According to r2SCAN+rVV10, hexagonal PbZn3PdHf9 [P63/mmc] has a total spin moment of 0.00 μB/formula unit. According to PBEsol, cubic Cu2MgSc [Fm-3m] has a total spin moment of 0.00 μB/formula unit. According to r²SCAN, cubic Co3Ti [Fm-3m] has a total spin moment of 4.39 μB/formula unit. According to HSE06, monoclinic Ti8Al15SbO40 [Pm] has a total spin moment of 0.00 μB/formula unit. According to LAK, cubic VMoF6Cl2 [Fm-3m] (remark: not the ground state) has a total spin moment of 4.25 μB/formula unit. At the optB86b-vdW level, monoclinic Sn2NBr [C2/c] shows a total spin moment of 0.00 μB/formula unit. At the HSE06 level, TiMoS2Te2 [P-6m2] shows a total spin moment of 0.04 μB/formula unit. According to r2SCAN+D4, rhombohedral AlSCl7 [R3m] has a total spin moment of 0.00 μB/formula unit.